Au7Al3 (space group P63mc)
functional: DFT (r2SCAN)
plasma energy ħω_p: 4.90 eV
root mean square (RMS) electron velocity on the Fermi surface: 7.39 ×10⁵ m/s
ρ0λ product: 17.4 ×10⁻¹⁶ Ω m²
minimum plasma frequency: 4.33 eV
ωp,max: 5.16 eV
ρ × λ (best axis): 15.9 ×10⁻¹⁶ Ω m²